CaScO2 (R-3m, rhombohedral), wavelength: 633, thickness: 10; DFT-r2SCAN; least plasma energy over polarisations: 4.55 eV; width of the clear window above the lowest plasmon: 3.07 eV; reflectance at 633 nm: 81 %; plasmonic quality −ε1/ε2 at 633 nm: 3.13; lightness L*: 89; redness a*: -7